Computed values

crystal	space group	case	method	remark	formation energy [eV]
Sr2Pt3AuGe4	P-4m2	neutral Pt vacancy (5-fold site), 30-atom cell, from the pure elements	OFR2	doubtful: it includes the strain energy of another functional's geometry	2.3
Sr2Cu(HSeO3)2(SeO3)2	P-1	neutral vacancy on the O sublattice (V_O), O-rich chemical potentials, position 2i, (x, y, z) = (0.13, 0.8, 0.75)	r²SCAN	-	2.5
Sc6GeAs2Te3	P-1	neutral Te-on-Sc antisite (next to 1 As, 2 Ge and 3 Te), 36-atom cell, from the pure elements	HSE	doubtful: it includes the strain energy of another functional's geometry	3.4
Ba3Ge2Si2Te	I-42m	neutral vacancy on the Te sublattice (V_Te), tellurium-rich environment	r2SCAN+rVV10	-	3.7
La8Ge5Sb	I-4	neutral La vacancy (9-fold site), 28-atom cell, from the pure elements	DFT-LDA	doubtful: it includes the strain energy of another functional's geometry	3.0
Sc2Te3	P-1	neutral Cu interstitial, 30-atom cell, Te-rich	PET-OMat-S (machine-learned potential)	-	0.5
hexagonal perovskite Ba3LaRu2O9	-	neutral antisite Ru on the Ba sublattice (Ru_Ba) (9-fold site), relative to the pure elements, supercell of 30 atoms	GGA-PBEsol	doubtful	7.7
La2Si4CN6	Pnma	neutral vacancy on the C sublattice (V_C), carbon-rich environment	r²SCAN	Another defect let the crystal relax to a form that is 2 meV per atom lower, so the crystal is unstable at 0 K, and these numbers are for the undistorted form	5.1
palladium telluride (Pd20Te7)	R-3	neutral vacancy on the Te sublattice (V_Te), 3a position, fractional coordinates 0, 0, 0, tellurium-rich environment	r²SCAN	-	2.1
intermetallic La3CoAl3Sn2	P31m	neutral vacancy on the Sn sublattice (V_Sn), relative to the pure elements, supercell of 27 atoms	DFT-LDA	doubtful: it includes the strain energy of another functional's geometry	2.3
InGaAsSb	Pmm2	neutral antisite In on the As sublattice (In_As) (site 3 of 3), relative to the pure elements, supercell of 24 atoms	GGA-PBEsol	doubtful	1.6
In4TeS3	Pm	neutral S vacancy (site 2 of 3), 32-atom cell, from the pure elements	r²SCAN	-	2.6
La2EuZnO5	I4/mcm	neutral Zn vacancy, Zn-rich	r²SCAN	-	-1.1
intermetallic Ca2Pd3Zn	R-3m	neutral antisite Pd on the Zn sublattice (Pd_Zn), relative to the pure elements, supercell of 24 atoms	r²SCAN	-	0.0
Hf3Ti2C2N3	Imm2	neutral C vacancy (next to 2 Hf and 4 Ti), 50-atom cell, from the pure elements	HSE	doubtful: it includes the strain energy of another functional's geometry	1.1
Sr3Pd3Si	P-1	neutral Si interstitial, 28-atom cell, from the pure elements	r²SCAN	-	0.6